First-principles data

| Formula | Symmetry | Functional | Result |
|---|---|---|---|
| Pd<sub>3</sub>SiSr | Imma | r2SCAN meta-GGA | EFG tensor eigenvalue V<sub>zz</sub> for Sr 2.00 ×10²¹ V/m²; asymmetry parameter of the electric field gradient at Sr 0.24; unsigned quadrupole coupling constant (QCC) of Sr 14.8 MHz; highest-frequency Sr NQR line 2.45 MHz; EFG tensor eigenvalue V<sub>zz</sub> for Si -4.87 ×10²¹ V/m²; asymmetry parameter of the electric field gradient at Si 0.01 |
| Mn2GeS4 | Fd-3m | r2SCAN meta-GGA | EFG tensor eigenvalue V<sub>zz</sub> for Mn 2.29 ×10²¹ V/m²; asymmetry parameter of the electric field gradient at Mn 0.12; unsigned quadrupole coupling constant (QCC) of Mn 18.2 MHz; highest-frequency Mn NQR line 5.46 MHz; EFG tensor eigenvalue V<sub>zz</sub> for Ge -0.07 ×10²¹ V/m²; asymmetry parameter of the electric field gradient at Ge 0.48 |